CrTa2SeS5 (Cm) / r2SCAN+rVV10 / Cr local moment 2.17 Bohr magnetons / Se local moment -0.06 Bohr magnetons